MACE-MPA-0 (machine-learned potential) gives AgAl₂Te₃I (space group Cm) a minimum optical phonon frequency ω_min at the Γ point (imaginary modes negative) of 26.34 cm⁻¹.

HSE06+SOC gives hole carriers in CoAuSe₂ (space group R3̄m) a Seebeck coefficient S at T = 300 K and doping concentration 1e+18 cm⁻³ of 369 μV/K, a Seebeck coefficient S at T = 300 K and doping concentration 1e+19 cm⁻³ of 183 μV/K and a Seebeck coefficient S at T = 300 K and doping concentration 1e+20 cm⁻³ of 58 μV/K.